{"formula": "NbWB4", "sg": "P-6m2", "xc": "PBE", "volume of the conventional unit cell (Z = 2) [Å³]": 114.4, "volume per atom [Å³]": 9.535}
{"formula": "Ru6Pt4CuNiAl4", "sg": "#139", "xc": "PBEsol", "volume of the conventional unit cell (32 atoms) [Å³]": 430.7, "volume per atom [Å³]": 13.46}
{"formula": "Ca2CrWO8", "sg": "#119", "xc": "RPBE", "volume of the conventional unit cell (24 atoms) [Å³]": 368.6, "volume per atom [Å³]": 15.36}
{"formula": "Hf3ZrSe8", "sg": "#10", "xc": "PBEsol", "volume of the conventional unit cell (12 atoms) [Å³]": 291.9}
{"formula": "Mg3Hf5Zr", "sg": "#8", "xc": "r2SCAN", "volume of the conventional unit cell (18 atoms) [Å³]": 408.6}
{"formula": "Sr2GaNbN4", "sg": "#99", "xc": "PBEsol", "volume of the conventional unit cell [Å³]": 118.8, "number of formula units Z": 1}
{"formula": "Rb2CrCl4", "sg": "I4/mmm", "xc": "r2SCAN+rVV10", "volume of the conventional unit cell (Z = 2) [Å³]": 392.5}
{"formula": "Hf2TiMoO8", "sg": "#12", "xc": "PET-OMat-S (machine-learned potential)", "volume of the conventional unit cell [Å³]": 288.9, "number of atoms in the cell": 24, "volume per atom [Å³]": 12.04}
{"formula": "TiZn6", "sg": "R-3m", "xc": "r2SCAN+rVV10", "volume of the conventional unit cell (hexagonal axes) [Å³]": 313.5, "number of atoms in the cell": 21}
{"formula": "TiZrS4", "sg": "#164", "xc": "SevenNet-l3i5+D3(BJ) (machine-learned potential)", "volume of the conventional unit cell [Å³]": 240.7, "number of formula units Z": 2, "volume per atom [Å³]": 20.06}
{"formula": "WNb2", "sg": "#164", "xc": "PET-OMat-S (machine-learned potential)", "volume of the conventional unit cell (3 atoms) [Å³]": 52.36, "volume per atom [Å³]": 17.45}
{"formula": "zinc-blende ZnSe", "sg": "#216", "xc": "PBE+D3", "volume of the conventional unit cell (Z = 4) [Å³]": 181.0}
{"formula": "CuIn4AlTe8", "sg": "#111", "xc": "PBEsol", "volume of the conventional unit cell (14 atoms) [Å³]": 460.9}
{"formula": "CaAuBi", "sg": "#160", "xc": "r2SCAN+rVV10", "volume of the conventional unit cell (hexagonal axes) [Å³]": 486.7, "number of atoms in the cell": 18}
{"formula": "KBrCl6", "sg": "C2/m", "xc": "PBEsol", "remark": "doubtful: it relaxed to a cell whose proportions differ from the given one's by over 8%", "volume of the conventional unit cell [Å³]": 481.5, "number of formula units Z": 2}
{"formula": "W4ReSi2B", "sg": "#140", "xc": "r2SCAN", "volume of the conventional unit cell [Å³]": 427.2, "number of formula units Z": 4, "volume per atom [Å³]": 13.35}
{"formula": "InGaN2", "sg": "#156", "xc": "PBE", "volume of the conventional unit cell [Å³]": 56.07, "number of atoms in the cell": 4}
{"formula": "LiCa4", "sg": "#166", "xc": "r2SCAN+rVV10", "volume of the conventional unit cell (hexagonal axes) [Å³]": 584.4, "number of atoms in the cell": 15}
{"formula": "NbSe2Cl2", "sg": "#12", "xc": "r2SCAN+D3(BJ)-ATM+SOC", "volume of the conventional unit cell (Z = 4) [Å³]": 472.8}
{"formula": "Cu3In3SeS5", "sg": "P31m", "xc": "r2SCAN", "volume of the conventional unit cell [Å³]": 262.2, "number of atoms in the cell": 12, "volume per atom [Å³]": 21.85}
{"formula": "LiGaO2", "sg": "#194", "xc": "MACE-MPA-0 (machine-learned potential)", "volume of the conventional unit cell (8 atoms) [Å³]": 90.17}
{"formula": "Ti2RhPtAl2", "sg": "#187", "xc": "OFR2", "volume of the conventional unit cell [Å³]": 88.54, "number of atoms in the cell": 6, "volume per atom [Å³]": 14.76}
{"formula": "Ba2SrRuS6", "sg": "#87", "xc": "r2SCAN", "volume of the conventional unit cell [Å³]": 499.0, "number of atoms in the cell": 20, "volume per atom [Å³]": 24.95}
{"formula": "Zn3CdS4", "sg": "#215", "xc": "PBEsol", "volume of the conventional unit cell [Å³]": 163.8, "number of formula units Z": 1}